formula & symmetry & functional & remark & result \\
\hline
tetragonal InScN2 & P4/mmm & DFT (LDA) & doubtful & hole effective mass (harmonic mean over directions) 0.497 mₑ \\
hexagonal RhMnAs & P-62m & r2SCAN+rVV10 & - & volumetric mass density 8.69 g/cm3; atomisation energy per atom 4.64 eV/atom; electronic DOS g(E_F) 0.52 per eV per atom \\
tetragonal GaYPbO4 & I4mm & DFT (PBE) & without LO-TO splitting & highest-frequency Γ mode without LO–TO splitting 609 cm⁻¹ \\
RuRhAl2 & P4/mmm & DFT (PBEsol) & - & lowest optical-branch frequency at the BZ center (negative for an imaginary mode) 152.7 cm⁻¹; ab-plane electron-phonon resistivity at 300 K 4.356 μΩ cm; phonon contribution to the c-axis resistivity at 300 K 5.521 μΩ cm; λ_ep 0.167; electronic mean free path ℓ at 300 K 25.51 nm \\